First-principles data

At the DFT (r2SCAN) level, a nitrogen-for-oxygen substitution adjacent to a germanium-for-gallium substitution in monoclinic gallium sesquioxide shows an E(+1/+2) - E<sub>VBM</sub> of -0.01 eV and an E(0/+1) - E<sub>VBM</sub> of 1.02 eV.